DFT results

| Crystal | Symmetry | Method | Result |
|---|---|---|---|
| Y₂CuS₄ | P2₁/m, No. 11 | r²SCAN | unit cell volume 274.7 Å³; number of atoms in the cell 14; volume per atom 19.62 Å³ |
| In16Mo7SeO48 | Cmmm | r2SCANh | unit cell volume (144 atoms) 1738 Å³; volume per atom 12.07 Å³ |
| PbRu₂SnO₆ | P4/mmm, No. 123 | GGA-PBE | unit cell volume (Z = 1) 125.4 Å³ |
| Mg₂TeCl₂ | C2/m, No. 12 | DFT-LDA | unit cell volume (Z = 2) 230.7 Å³ |
| potarite (PdHg) | P4/mmm, No. 123 | GGA-PBEsol | unit cell volume 34.13 Å³; number of atoms in the cell 2 |
| K₃Er₂Sb₃ | Cmcm, No. 63 | r²SCAN | unit cell volume 1247 Å³; number of atoms in the cell 32 |
| Au3Cu3Sn2 | Amm2 | PET-OMAD-S (machine-learned potential) | unit cell volume (16 atoms) 265.0 Å³ |
| CaSnCd₂O₄ | Aem2, No. 39 | MACE-MPA-0+D3(BJ) (machine-learned potential) | unit cell volume (32 atoms) 458.0 Å³ |
| CdZn5Te6 | P-4m2 | r²SCAN | unit cell volume (12 atoms) 355.4 Å³ |
| Mg₂RhAu | P4/mmm, No. 123 | GGA-PBEsol | unit cell volume (Z = 1) 62.75 Å³ |
| Rb2LiAlF6 | R-3m | r²SCAN | unit cell volume (hexagonal axes) 820.8 Å³; number of atoms in the cell 60 |
| Ti₂Co₃RhIn₂ | P4₂/mcm, No. 132 | r²SCAN | unit cell volume 231.7 Å³; number of atoms in the cell 16 |
| H8Co3P2O12 | P21/c | r2SCAN+rVV10 | unit cell volume (50 atoms) 422.7 Å³ |
| TiHfCN | P3m1, No. 156 | revTPSS | unit cell volume 43.77 Å³; number of atoms in the cell 4 |
| Sn₂HfRuO₆ | C2/m, No. 12 | SevenNet-0 (machine-learned potential) | unit cell volume (Z = 2) 262.7 Å³ |
| Y₅Ge₆ | Cmmm, No. 65 | r²SCAN | unit cell volume (Z = 2) 491.0 Å³ |